Task: estimate the r2SCAN meta-GGA result for Ba$_{2}$NiO$_{4}$(1 0 1) (I4/mmm) (terminated by NiO over O).
Answer: work function 5.7 eV

Q: What does r2SCAN meta-GGA give for Fe$_{3}$Co(0 1 1) (Immm) (terminated by Fe over Co)?
A: The work function is 4.0 eV.

Q: What does r2SCAN meta-GGA give for YMgAlB$_{6}$(0 1 3) (Pmma)?
A: The work function is 3.9 eV.

Task: estimate the r2SCAN meta-GGA result for alpha′-Ag$_{3}$In(1 1 0) (terminated by 2 Ag over AgIn).
Answer: work function 4.1 eV

Task: estimate the r2SCAN meta-GGA result for NiZnP$_{2}$(10$\bar{1}$2) (P$\bar{3}$m1) (ISPIN = 1).
Answer: work function 5.1 eV

Task: estimate the r2SCAN meta-GGA result for Zr$_{8}$Si(1 0 0) (I4/mmm) (terminated by Zr over 2 Zr).
Answer: work function 3.5 eV

Q: What does r2SCAN meta-GGA give for the (0001) surface of Fe6Ge2Si (P-62m) (ending in Fe3Ge2 over Fe3Si)?
A: The work function is 4.4 eV.

Task: estimate the HSE12s result for Mn$_{2}$CoAl$_{2}$B$_{2}$(1 0 0) (Cmmm) (film thickness 5.7 Å) (remark: doubtful: the cells may differ in a second way, such as a distortion that only some of them made, so their differences needn't come from the stated change).
Answer: work function 4.2 eV

Q: What does WC give for Pt$_{4}$Cu$_{3}$Al$_{3}$(11$\bar{2}$0) (P3m1) (film thickness 4.2 Å)?
A: The work function is 4.7 eV.

Q: What does r2SCAN+rVV10 give for the (211) surface of Sc2GaAl (Fm-3m)?
A: The work function is 3.5 eV.

Task: estimate the DFT-LDA result for Fe$_{5}$Si(10$\bar{1}$0) (P$\bar{3}$m1) (film thickness 13.6 Å).
Answer: work function 4.2 eV

Task: estimate the r2SCAN meta-GGA result for LaRh$_{2}$B$_{2}$C(0 0 1) (I4/mmm) (terminated by LaC over B).
Answer: work function 2.7 eV

Q: What does DFT (PBEsol) give for Zr$_{2}$VAl$_{3}$(11$\bar{2}$0) (R$\bar{3}$m)?
A: The work function is 4.2 eV.

Q: What does r2SCAN meta-GGA give for HfFeRhGa(1 0 0) (F$\bar{4}$3m) (terminated by a half-occupied layer of FeRh over HfGa)?
A: The work function is 4.0 eV.

Task: estimate the r2SCAN meta-GGA result for In$_{3}$S$_{4}$(1 1 1) (Fd$\bar{3}$m) (terminated by In over 3 S).
Answer: work function 5.0 eV

Q: What does MS0 give for SrPtAuAl$_{5}$(1 0 0) (Imm2) (film thickness 10.3 Å)?
A: The work function is 4.1 eV.